Calculated properties

When CdRb2I3Cl in No. 71 is calculated with SevenNet-l3i5 (machine-learned potential), the volume of the conventional unit cell (14 atoms) is 599.4 Å³ and the volume per atom is 42.81 Å³.
We ran DFT-HSE06 on ZnCd4Se2Te3 in No. 160 and found that its conventional cell volume (hexagonal axes) is 946.0 Å³ and its number of formula units Z is 3.
When SnSi3C4 in No. 6 is calculated with DFT-PBEsol, the unit cell volume is 136.7 Å³, the number of atoms in the cell is 8 and the volume per atom is 17.09 Å³.
When monoclinic GaTe in No. 12 is calculated with rev-vdW-DF2, the volume of the conventional unit cell (24 atoms) is 729.3 Å³ and the volume per atom is 30.39 Å³.